First-principles data

r²SCAN+rVV10 run on Cd5Mg3Se16 [R-3, no. 148], temperature: 600, phases: crystal finished: crystal volume V at T = 600 K from ab initio MD = 24.24 A^3/atom